intermetallic LaOs<sub>2</sub> in P6<sub>3</sub>/mmc, No. 194 by vdW-DF2 → net moment per formula unit 0.00 μB
intermetallic Zr<sub>6</sub>CoRh in I4/mmm, No. 139 by r²SCAN → magnetic moment per formula unit 1.35 μB